DFT results

Cu3Te4 (C2/m) | r2SCAN+rVV10 | E_above_hull 42 meV/atom | crystal binding energy relative to isolated atoms 3.22 eV/atom | N(EF) 0.42 per eV per atom | bare linear specific-heat coefficient γb 6.86 mJ/(mol K²) | crystallographic density Dx 7.01 g/cm3 | formation energy per atom including spin-orbit coupling -0.016 eV/atom